HgIn3F3 (space group P21/m) | r2SCAN+rVV10 | CIELAB lightness L* 69 | a* value 0.00 | CIE b* -9 | colour coordinate C* (CIELAB) 9